DFT results

At the r2SCAN+rVV10 level, Cs5NaBr6 (C2/m) shows an average atomic basin volume of cesium from Bader analysis of 40.4 Å^3, an average atomic basin volume of sodium from Bader analysis of 11.3 Å^3 and an average atomic basin volume of bromine from Bader analysis of 48.1 Å^3. According to HSE06, a N dopant on an O site (NO) in barium orthogermanate (Ba2GeO4) (P21/c) (4e Wyckoff site, (x, y, z) = (0.23, 0.18, 0.93)) has a charge-state transition level (3+/2+) referenced to the VBM of 1.08 eV, a charge-state transition level (3+/2+) under the CBM of 4.75 eV, an acceptor ionization energy (0/-) of 2.50 eV and a charge-state transition level (0/-) under the CBM of 3.33 eV. According to r2SCAN, Hf2BiS (P63/mmc) has a volume per atom of 20.9 Å³/atom. At the r2SCAN level, the (01-12) face of NiCu5Be7 (R3m) (spin-paired calculation) shows a surface energy γ of 2.25 J/m². According to r2SCAN, Y2IrZn (Fm-3m) has a shear modulus G of 40.0 GPa, a Young's modulus of 106 GPa, a Poisson's ratio of 0.33, a density of 8.64 g/cm³, a bulk modulus of elasticity of 101 GPa and a Ranganathan–Ostoja-Starzewski anisotropy index of 0.02. At the r2SCAN+rVV10 level, RbAu4Sb12 (Im-3) shows a shear modulus G of 22 GPa and a Young's modulus of 59 GPa. At the r2SCAN level, a neutral Se vacancy (VSe) in Sc5SeS5 (C2/m) (in the selenium-rich limit) shows a defect formation energy without geometry optimisation of 3.97 eV and a ΔM_net of 0.0 Bohr magnetons. At the r2SCAN level, Sc2Ni4Zn5 (Fmmm) shows a Re εr at 633 nm wavelength of 0.27 and an imaginary part of the relative permittivity at 633 nm of 17.